Calculated properties

Formula & Space group & System & Theory & Remark & Result \\
\hline
MnPd$_4$Cu$_2$Te & R-3m & - & r2SCAN + spin-orbit coupling & - & magnetic anisotropy constant -0.36 MJ/m³; magnetic anisotropy energy -0.27 meV per magnetic atom \\
SnPtS$_3$Se & Cm & +2% uniaxial strain along [001] & r2SCAN+D3(BJ) & - & lattice constant a 13.05 Å; lattice constant b 3.623 Å; lattice constant c 6.412 Å; density 6.076 g/cm³; mean distance to the nearest neighbour 2.454 Å; shortest distance from Sn to its first shell of neighbours 2.560 Å \\
orthorhombic GeSe & - & substitutional Li on the Ge site ($\mathrm{Li_{Ge}}$) & r2SCAN+rVV10 with HSE06 band edges & - & transition level above valence band (0/-1) 0.04 eV; transition level below conduction band (0/-1) 1.31 eV \\
SrMoF5 & C2/c & - & r2SCAN+U & - & highest phonon frequency 612 cm-1; highest longitudinal phonon frequency at gamma 612 cm-1; mean phonon frequency 243 cm-1; Debye temperature of the mean phonon frequency 467 K; widest phonon gap 74 cm-1; zero point energy 45.3 meV/atom \\
a-Sc$_{40}$O$_{60}$ (at.%) & - & substitutional Si on the Sc site ($\mathrm{Si_{Sc}}$) & DFT-HSE06 & this method missed its lab check; a learned potential made the glass & standard deviation over sites of the vertical level above valence band (charge -1 to 0) 0.43 eV \\
TiNb$_2$P & Cmcm & - & DFT-r2SCAN & - & electrons per atom (filled shells, Ti 3d) 2.8; band centre from the Fermi level (filled shells, Ti 3d) -1.42 eV; electrons per atom (filled shells, Nb 4d) 4.4; band centre from the Fermi level (filled shells, Nb 4d) -2.17 eV; electrons per atom (filled shells, P 3p) 3.6; band centre from the Fermi level (filled shells, P 3p) -4.64 eV \\
C15 NbCr2 & Fd-3m & Mg substituting for Nb, 1 in 8 & DFT-HSE06 & - & density of states within about 0.4 eV of the Fermi level 0.510 states/eV per atom \\
ordered Mg$_{0.25}$Zn$_{0.75}$Se & P-43m & - & DFT (LDA) & - & bulk modulus 65 GPa \\